Q: What does r2SCAN meta-GGA give for TmFe2Al (Pmma)?
A: The cell volume is 133.9 Å³ and the number of formula units Z is 2.